Computed values

r2SCAN+rVV10, harmonic run on N4PtSr8 (R-3m) finished: highest phonon by r2SCAN with dispersion forces = 430 cm⁻¹, vibrational entropy at 298 K by r2SCAN with dispersion forces = 445 J/(mol K), frequency of the most imaginary phonon by r2SCAN with dispersion forces (negative, or 0 if there is none) = 0 cm⁻¹, root-mean-square displacement of Pt along one axis at 0 K by r2SCAN with dispersion forces = 0.04029 Å, mean force constant of Pt by r2SCAN = 58 N/m, root-mean-square displacement of Pt along one axis at 298 K by r2SCAN = 0.124 Å